First-principles data

Calculations on rhombohedral Pb4GeTeS4 in R-3m, no. 166 with r²SCAN+rVV10 yield a shear modulus of 34 GPa and a Young's modulus of 84 GPa.
When Nb3Si (hexagonal) is measured, the density is 7.8 g/cm³. With r2SCAN meta-GGA, we obtain for Cr3Si-type Nb3Si a density of 7.69 g/cm³, an energy above competing phases of 84 meV/atom, a cohesive energy of 6.40 eV/atom and a states at Fermi level of 1.30 per eV per atom.
Calculations on rhombohedral Pd2AlSn4 in R-3m, no. 166 with r2SCAN meta-GGA yield a volume of 22.0 Å³ per atom.
With r²SCAN+rVV10, we obtain for the Al(110)/1L-WS2 junction a unrelaxed work of separation of 0.550 J/m², a spacing of 2.554 Å and a work function of the contact of 3.991 eV.